DFT results

a-Ge23Sb23Te25Se29 (at.%) by r²SCAN+rVV10 (remark: a learned potential made the glass) → vibrational entropy at 300 K 5.42 k_B per atom, zero-point energy per atom 21.9 meV/atom
amorphous W50Nb32Ni18 alloy (at.%) by r2SCAN (remark: a learned potential made the glass; some cells are partly ordered) → vibrational entropy at 300 K 4.31 k_B per atom, zero-point energy per atom 28.4 meV/atom